Computed values

## Rb2TeSe4 in C2/m
r2SCAN+rVV10 results
cell volume (14 atoms): 446.0 Å³

## monoclinic Co5 Fe1 Mn2 Ni12 in Pm, monoclinic
MEAM (force field) results
volume of the unit cell (20 atoms): 223.6 Å³
volume per atom: 11.18 Å³

## rhombohedral Pd5 Sn1 in R32, rhombohedral
HISS+SOC results
conventional cell volume (hexagonal axes, 18 atoms): 279.8 Å³

## Li2BaSnO4 in I-42m
r2SCAN+D3(BJ) results
unit-cell volume (16 atoms): 220.9 Å³

## tetragonal Cr5 V4 in I4/mmm, tetragonal
PET-OMat-S (machine-learned potential) results
volume of the conventional unit cell (Z = 2): 221.2 Å³
volume per atom: 12.29 Å³

## trigonal Au1 In2 Pd2 in P3m1, trigonal
PET-OMat-S (machine-learned potential) results
cell volume V (Z = 1): 100.2 Å³

## monoclinic Nb1 S4 Se4 W3 in Pm, monoclinic
PBE+D3(BJ) results
volume of the unit cell: 226.2 Å³
number of formula units Z: 1

## monoclinic C14H20Cl2N2Na2O7S2 in C2, monoclinic
r2SCAN+rVV10 results
volume of the conventional unit cell: 982.9 Å³
number of atoms in the cell: 98

## orthorhombic Mo2 P5 Re2 Ta1 in Amm2, orthorhombic
PET-OMat-S (machine-learned potential) results
volume of the conventional unit cell: 293.0 Å³
number of atoms in the cell: 20

## monoclinic N8 Si5 Zr1 in Pm, monoclinic
GFN1-xTB (tight binding) results
unit cell volume (14 atoms): 168.2 Å³

## monoclinic Mg1 S4 Sb2 in C2/m, monoclinic
r2SCAN+rVV10 results
conventional cell volume: 672.0 Å³
number of formula units Z: 4

## trigonal ordered HfW0.5Mo1.5N3 in P3m1, trigonal
MACE-MPA-0 (machine-learned potential) results
volume of the unit cell: 128.7 Å³
number of atoms in the cell: 12

## monoclinic As2 In6 P1 Sb3 in C2/m, monoclinic
HSE06 results
conventional cell volume: 599.9 Å³
number of atoms in the cell: 24

## Ce6S5Cl in C2/m
r2SCAN results
volume of the conventional unit cell: 585.4 Å³
number of atoms in the cell: 24

## tetragonal Ba1 Pd2 S4 Sn1 in I-42m, tetragonal
r2SCAN results
volume of the unit cell (16 atoms): 366.2 Å³
volume per atom: 22.89 Å³

## monoclinic ordered Sn0.4Si0.1Ge0.5 in Cm, monoclinic
r2SCAN+SOC results
unit cell volume (20 atoms): 541.1 Å³

## tetragonal Ge5 Sn1 in I-4m2, tetragonal
PBEsol results
unit-cell volume (Z = 2): 296.4 Å³

## Rh3SnB in P4/mbm
r2SCAN results
unit cell volume: 139.1 Å³
number of atoms in the cell: 10

## hexagonal Al3 Ho1 in P6_3/mmc, hexagonal
PBE results
unit cell volume (Z = 2): 155.8 Å³
volume per atom: 19.48 Å³

## trigonal Al1 Ni1 Rh1 in P3m1, trigonal
PBEsol results
cell volume V: 77.63 Å³
number of atoms in the cell: 6

## AlB2-type HfB2
PET-MAD (a learned potential that was trained on r2SCAN), at its own relaxed structure and not DFT's results
unit cell volume (3 atoms): 29.34 Å³

## La2Fe3 in P-3m1
r2SCAN+rVV10 results
unit cell volume: 114.1 Å³
number of atoms in the cell: 5

## monoclinic ordered Sn0.5Ge0.25Si0.25 in C2, monoclinic
LDA results
volume of the unit cell (16 atoms): 419.7 Å³

## Rb2Ac2NpS6 in C2/m
r2SCAN+rVV10 results
volume of the unit cell (22 atoms): 737.2 Å³